DFT results

We ran DFT (LDA) on rhombohedral CaCuF₆ in R3̄, rhombohedral (+1.6% biaxial strain parallel to (0001)) and found that its spin polarisation in the vicinity of the Fermi level is 99.15 % and its max. atomic spin moment ms is 0.465 μB.

We ran vdW-DF-C09 on tetragonal BaIrO₄Sr in I4mm, tetragonal and found that its spin polarisation in the vicinity of the Fermi level is -3.05 % and its max. atomic spin moment ms is 0.107 μB.

When monoclinic IrO₆Sr₂Zr in C2/m, monoclinic is calculated with DFT-PBEsol (remark: doubtful: two programs disagree under PBEsol), the spin polarisation in the vicinity of the Fermi level is -23.71 %.

When IrTl2SbO8 in Cmmm is calculated with DFT (LDA) (remark: doubtful: the smearing may have much effect on the result), the spin polarisation in the vicinity of the Fermi level is 8.25 % and the max. atomic spin moment ms is 0.359 μB.

When rutile vanadium dioxide is calculated with rMGGAC, the spin polarisation in the vicinity of the Fermi level is 100 % and the max. atomic spin moment ms is 1.117 μB.

When Ni substituting for Pt (next to 6 Pt and 6 Rh) in Rh2Pt7 in P-31m (1 in 21) is calculated with DFT-r2SCAN, the spin polarisation in the vicinity of the Fermi level is -7.71 % and the max. atomic spin moment ms is 1.207 μB.